1. ZrMo₂O₈(0001) slab (space group P3̄m1): band alignment in G0W0 (on r²SCAN's bands) surface ionisation energy by G0W0 10.21 eV, surface electron affinity by G0W0 at the most stable face 4.88 eV